Simulation summary

[r2SCAN] Na as an interstitial at the interface of SiO2 on Si(110), graded model, 1.59×10¹⁴ per cm² (remark: an idealized interface; this method failed its lab check): segregation energy (from the interior of Si) = -2.37 eV
[r2SCAN] Si→B substitution at the TiN(001)/Si(001) junction interface, sheet concentration of 0.67×10¹⁴ atoms/cm² (remark: an idealized interface; this method failed its lab check): segregation energy (from the interior of Si) = -0.54 eV, shift of the electron barrier (doped less clean) = 0.11 eV
[r2SCAN] substitutional Sc on the Ga or In site at the In0.5Ga0.5As/InP(001) heterointerface, sheet concentration of 0.72×10¹⁴ atoms/cm²: segregation energy (from the interior of InP) = -0.01 eV, segregation energy (from the interior of In0.5Ga0.5As) = -0.16 eV, shift of the band offsets (In0.5Ga0.5As less InP) = 0.00 eV
[r2SCAN] P in place of Si at the interface of NiSi2(111) on Si(111), type B, 1.95×10¹⁴ per cm² (remark: a lone dopant may differ; an idealized interface; this method failed its lab check): segregation energy (from the interior of Si) = -0.50 eV, segregation energy (from the interior of NiSi2) = -0.85 eV, partition energy (inside NiSi2 less inside Si) = 0.36 eV, shift of the electron barrier (doped less clean) = -0.58 eV